DFT results

- Bi2Ga4O9 (Pbam): revPBE+D3 unit cell volume (Z = 2) 397.5 Å³, volume per atom 13.25 Å³
- PdPt2Ni2Ru (I-4m2): r²SCAN (remark: doubtful) unit cell volume 323.2 Å³, number of formula units Z 4, volume per atom 13.47 Å³
- Y3Co2Pd (P4/mmm): r²SCAN unit cell volume 120.7 Å³, number of formula units Z 1
- MnKCl3 (P4/mbm): r²SCAN unit cell volume (10 atoms) 245.3 Å³, volume per atom 24.53 Å³
- ordered Ta0.5Nb0.5O2 (Cmmm): PBEsol+U unit cell volume (12 atoms) 140.0 Å³
- MoHf2SiC4 (P3m1): AM05 unit cell volume (Z = 1) 107.9 Å³, volume per atom 13.48 Å³
- Sn3HfO8 (P-4m2): SevenNet-0 (machine-learned potential) unit cell volume (Z = 1) 141.4 Å³
- MnFe2VO6 (R3): r²SCAN unit cell volume (hexagonal axes) 600.6 Å³, number of formula units Z 6
- AlN (P63/mmc): rVV10 unit cell volume (4 atoms) 63.01 Å³, volume per atom 15.75 Å³
- Ti2MgO5 (Pmmn): PET-MAD-S 1.6 (machine-learned potential) unit cell volume 190.6 Å³, number of formula units Z 2
- BaCoFeAs2 (I-4m2): GGA-PBE unit cell volume 198.4 Å³, number of atoms in the cell 10, volume per atom 19.84 Å³
- CdZnTeS (R3m): r2SCAN+rVV10 unit cell volume (hexagonal axes, 12 atoms) 318.1 Å³
- ScGeNbO6 (P21/c): r²SCAN unit cell volume (36 atoms) 387.4 Å³, volume per atom 10.76 Å³
- TcGa7Si8O28 (P1): r²SCAN unit cell volume 488.8 Å³, number of atoms in the cell 44, volume per atom 11.11 Å³
- NaAlS2 (Pna21): r²SCAN unit cell volume (Z = 4) 365.8 Å³
- Mg4CoNiO6 (C2/m): HSE03 unit cell volume 223.4 Å³, number of atoms in the cell 24, volume per atom 9.310 Å³